DFT results

Crystal	Space group	Functional	Remark	Magnetic moment [μB per formula unit]
DyIrSi3	I4mm, #107	DFT-r2SCAN	4f moments left out	0.00